compound & symmetry & case & method & result \\
\hline
Pt-Al compound Pt$_{2}$Al & Pnma & - & r2SCAN+rVV10 & net magnetic moment 0.00 μB/atom \\
α-potassium tetrabromozincate & - & - & r2SCAN+rVV10 & density 3.44 g/cm³; energy above competing phases -17 meV/atom; cohesive energy 2.95 eV/atom \\
YCuSn & P63mc & - & isotropic Eliashberg theory in PBEsol & superconducting temperature by isotropic Eliashberg theory 0.0 K \\
ordered Sb$_{2}$S$_{1.5}$Te$_{1.5}$ & Cm & atomically thin sheet, 1L & MACE-MPA-0+D3(BJ) (machine-learned potential) & cleavage energy 0.44 J/m2 \\